First-principles data

## NiRuIr intermetallic [Ama2]
DFT (r2SCAN) results
size of the Ru NMR quadrupolar coupling CQ: 21.8 MHz
highest ν_NQR(Ru): 6.24 MHz

## lanthanum ruthenium indium boride (LaRu2In2B) [P4/mmm]
DFT (r2SCAN) results
size of the Ru NMR quadrupolar coupling CQ: 75.0 MHz
highest ν_NQR(Ru): 21.9 MHz
In-site Vzz: -1.87 ×10²¹ V/m²
EFG asymmetry (In): 0.00
size of the In NMR quadrupolar coupling CQ: 34.8 MHz
highest ν_NQR(In): 5.81 MHz

## Hf3RhPd2Al3 [P-62m]
DFT (r2SCAN) results
size of the Al NMR quadrupolar coupling CQ: 1.88 MHz
highest ν_NQR(Al): 0.564 MHz

## La2Pd2Ga intermetallic [P4/mbm]
DFT (r2SCAN) results
size of the Pd NMR quadrupolar coupling CQ: 200 MHz
highest ν_NQR(Pd): 56.5 MHz
Ga-site Vzz: 2.78 ×10²¹ V/m²
EFG asymmetry (Ga): 0.00
size of the Ga NMR quadrupolar coupling CQ: 11.5 MHz
highest ν_NQR(Ga): 5.74 MHz